Formula	Space group	Method	Remark	Theoretical optical gap by G0W0 and the Bethe-Salpeter equation [eV]
orthorhombic Mg2GeS4	Pnma, #62	G0W0 with the Bethe-Salpeter equation (from r²SCAN)	estimated for the indirect exciton, with the direct one at 3.98 eV	3.85
scheelite-type HfGeO4	-	G0W0 with the Bethe-Salpeter equation (from r²SCAN)	estimated for the indirect exciton, with the direct one at 6.45 eV	6.32
orthorhombic Al2Ba3N4	Pnna, #52	G0W0 with the Bethe-Salpeter equation (from r²SCAN)	estimated for the indirect exciton, with the direct one at 2.66 eV	2.57